First-principles data

We ran r2SCAN on AuCuSc<sub>2</sub> [P4/mmm] and found that its average volume of scandium atoms by Bader partitioning is 11.3 Å³, its average volume of copper atoms by Bader partitioning is 22.0 Å³ and its average volume of gold atoms by Bader partitioning is 28.5 Å³.
We ran r2SCAN on Mn<sub>6</sub>Nb<sub>5</sub>Ti [Immm] and found that its average volume of titanium atoms by Bader partitioning is 9.8 Å³, its average volume of niobium atoms by Bader partitioning is 14.3 Å³ and its average volume of manganese atoms by Bader partitioning is 14.5 Å³.